First-principles data

DFT-PBE predicts that AlGa2N3 (Cmc21) has a cell volume V (Z = 4) of 273.1 Å³ and a volume per atom of 11.38 Å³.
r2SCAN+rVV10 predicts that Bi1 I1 O2 Pd1 (Cmcm) has a unit cell volume of 401.6 Å³, a number of formula units Z of 4 and a volume per atom of 20.08 Å³.
DFT-r2SCAN gives Au4 Fe1 Mn1 Zn2 (P4/mmm) a conventional cell volume (Z = 1) of 125.9 Å³ and a volume per atom of 15.74 Å³.
DFT (LDA) gives Al2 Lu1 N3 (Imm2) a unit cell volume of 143.2 Å³, a number of formula units Z of 2 and a volume per atom of 11.93 Å³.